Calculated properties

With r2SCAN+U, we obtain for Ba$_{2}$AgWO$_{6}$ in #87 (remark: the magnetic order is undecided) a net magnetic moment of 0.74 μB per formula unit. With r2SCAN+rVV10, we obtain for Zr$_{6}$SiI$_{12}$ in #148 a net magnetic moment of 0.00 μB per formula unit. With DFT-LDA, we obtain for A15 V$_{3}$Ga in #223 a net magnetic moment of 0.00 μB per formula unit. With PW91, we obtain for Co$_{2}$GeSi in #31 (remark: another spin order may be lower) a net magnetic moment of 0.78 μB per formula unit. Calculations on WOs$_{2}$Be in #225 with r²SCAN yield a net magnetic moment of 0.00 μB per formula unit. Calculations on SiAs$_{2}$S$_{5}$ in #13 with r2SCAN+rVV10 yield a net magnetic moment of 0.00 μB per formula unit. With r²SCAN, we obtain for CuNiCl$_{3}$ in #167 a net magnetic moment of 0.00 μB per formula unit. Calculations on FeCoNi$_{2}$ in #123 with WC yield a net magnetic moment of 5.52 μB per formula unit. With r2SCAN+rVV10, we obtain for C$_{32}$H$_{26}$CoF$_{6}$N$_{4}$O$_{6}$ in #2 a net magnetic moment of 3.0 μB per formula unit. With r²SCAN, we obtain for NaH in F-43m a net magnetic moment of 0.00 μB per formula unit. With vdW-DF-cx, we obtain for tetragonal Ni$_{3}$P a net magnetic moment of 0.00 μB per formula unit. Calculations on TiHf$_{2}$V in #216 with DFT-LDA (remark: another spin order may be lower) yield a net magnetic moment of 1.05 μB per formula unit.